{"compound": "Li3Ce4O4S4", "space_group": "I-42m", "method": "DFT (r2SCAN)", "cell volume V (30 atoms) [Å³]": 524.4}
{"compound": "Ag₂In₅", "space_group": "C2/m", "method": "hybrid DFT (HSE06)", "cell volume [Å³]": 328.2, "number of formula units Z": 2}
{"compound": "NaSmNi₄Si₂", "space_group": "P6̄m2", "method": "PET-OMat-S (machine-learned potential)", "cell volume (8 atoms) [Å³]": 135.5}
{"compound": "ScInGaAlO6", "space_group": "R3", "method": "MACE-MPA-0 (machine-learned potential)", "conventional cell volume (hexagonal axes) [Å³]": 327.2, "number of formula units Z": 3, "volume per atom [Å³]": 10.91}
{"compound": "MnFe₃Ni₂Ge₂", "space_group": "Fmmm", "method": "hybrid DFT (HSE06)", "remark": "doubtful", "unit cell volume (Z = 4) [Å³]": 408.4}
{"compound": "BaAlAsPO₈", "space_group": "P3m1", "method": "hybrid DFT (HSE06)", "cell volume V (Z = 1) [Å³]": 171.3, "volume per atom [Å³]": 14.27}
{"compound": "CuInAlTe₄", "space_group": "P2₁", "method": "r2SCAN+rVV10", "unit cell volume (Z = 8) [Å³]": 1730}
{"compound": "Ca2Co4GaSi3", "space_group": "P4mm", "method": "DFT (r2SCAN)", "cell volume [Å³]": 151.5, "number of formula units Z": 1, "volume per atom [Å³]": 15.15}